Au3 Sb2 (No. 72) | r2SCAN | cell volume V (20 atoms) 450.8 Å³ | volume per atom 22.54 Å³
Co1 Ge1 Mn1 (No. 194) | r2SCAN (remark: doubtful) | cell volume V 76.41 Å³ | number of formula units Z 2
Sc4 Se5 Te1 (No. 5) | PET-OMat-S (machine-learned potential) | cell volume V 511.3 Å³ | number of formula units Z 2
As1 Ni1 P1 (No. 29) | PET-OMat-S (machine-learned potential) | cell volume V 177.9 Å³ | number of formula units Z 4 | volume per atom 14.82 Å³
In3 La4 (No. 148) | HSE06 | cell volume V (hexagonal axes) 1326 Å³ | number of atoms in the cell 42 | volume per atom 31.56 Å³
C7 Ge4 Sn1 (No. 156) | PET-OMat-S (machine-learned potential) | cell volume V 139.8 Å³ | number of formula units Z 1 | volume per atom 11.65 Å³
Ba3 Mn1 O8 V1 (No. 160) | PBEsol | cell volume V (hexagonal axes, Z = 3) 605.8 Å³
Nb3 Ni2 Si1 (No. 63) | r2SCAN | cell volume V 355.9 Å³ | number of formula units Z 4
yttrium oxide (Y2O3) (No. 167) | PBE | cell volume V (hexagonal axes) 443.0 Å³ | number of formula units Z 6 | volume per atom 14.77 Å³
HfVO4 (I-4m2) | SevenNet-0 (machine-learned potential) | cell volume V 154.0 Å³ | number of atoms in the cell 12
zinc blende ZnS (No. 216) | PBE | cell volume V 161.0 Å³ | number of formula units Z 4
Co1 Ir4 (No. 87) | r2SCAN | cell volume V (10 atoms) 136.5 Å³ | volume per atom 13.65 Å³
Ta2GeSi3 (P4mm) | r2SCAN | cell volume V 89.40 Å³ | number of formula units Z 1 | volume per atom 14.90 Å³
Al1 Cl6 Y1 (No. 5) | HSE06+D3 | cell volume V 434.1 Å³ | number of formula units Z 2 | volume per atom 27.13 Å³
Bi4CdO8 (P-1) | r2SCAN | cell volume V (13 atoms) 219.2 Å³
B2 AlPd (No. 221) | PBEsol | cell volume V (2 atoms) 28.28 Å³
Al8 Cu4 Y1 (No. 139) | PBE | cell volume V (26 atoms) 401.6 Å³
titanium disulfide (TiS2) (No. 164) | LDA | cell volume V 51.79 Å³ | number of atoms in the cell 3
NaLi2SeCl (I4mm) | PBEsol | cell volume V 221.9 Å³ | number of formula units Z 2
cubic perovskite yttrium orthoaluminate | r2SCAN | cell volume V (5 atoms) 49.88 Å³
LiAlGe (P4/nmm) | PBEsol | cell volume V (Z = 2) 107.6 Å³
wurtzite indium nitride | PBE | cell volume V (4 atoms) 64.35 Å³
C14 Laves phase TaCo2 | PBEsol | cell volume V 146.1 Å³ | number of atoms in the cell 12 | volume per atom 12.18 Å³
Sc5Te4 (I4/m) | r2SCAN | cell volume V (18 atoms) 490.3 Å³
In3ScO6 (R3) | PBEsol | cell volume V (hexagonal axes) 371.7 Å³ | number of formula units Z 3
KNaPH (P3m1) | vdW-DF2 | cell volume V (Z = 1) 96.40 Å³ | volume per atom 24.10 Å³
Mg1 Rh2 Si1 (No. 63) | r2SCAN | cell volume V (16 atoms) 228.1 Å³ | volume per atom 14.26 Å³
Bi1 O6 Sb1 Sr1 (No. 149) | SevenNet-0 (machine-learned potential) | cell volume V 142.2 Å³ | number of atoms in the cell 9
rock-salt LiBr (Fm-3m) | PET-MAD-S 1.6 (machine-learned potential) | cell volume V (Z = 4) 163.6 Å³ | volume per atom 20.45 Å³
TiTaC2 (R3m) | HSE06 | cell volume V (hexagonal axes, 12 atoms) 129.4 Å³
Na2Sr4(O2)5 (C2/c) | r2SCAN | cell volume V 903.7 Å³ | number of formula units Z 4 | volume per atom 14.12 Å³
TiVB4 (P6/mmm) | r2SCAN | cell volume V 97.44 Å³ | number of atoms in the cell 12 | volume per atom 8.120 Å³